Q: What does PBEsol with spin-orbit coupling, with the coupling to phonons give for face-centered cubic Pb (mu star: 0.09)?
A: The Sommerfeld coefficient γ with spin-orbit coupling is 3.22 mJ/(mol K²).
In experiments on it, the Sommerfeld coefficient is 2.98 mJ/(mol K²) (calorimetry).